Calculated properties

| Crystal | Space group | Theory | Result |
|---|---|---|---|
| intermetallic VRu | P4/nmm | r2SCAN, from the Fermi surface | mean plasma frequency 5.37 eV |
| In2SbTe | P4/mmm | r2SCAN+rVV10 | bulk modulus 55 GPa |